{"formula": "Hg₂InF₈", "sg": "C2/m, #12", "xc": "r2SCAN+rVV10", "300 K effective density of valence-band states N_V [per cm³]": 1.3e+20, "ΔE to next VB (same spin) [eV]": 0.54, "ΔE to VB top of opposite spin [eV]": 0.23}